Computed values

| crystal | space group | theory | cell volume V (Z = 4) [Å³] |
|---|---|---|---|
| La2AlTe | Cmcm, No. 63 | DFT-r2SCAN | 519.8 |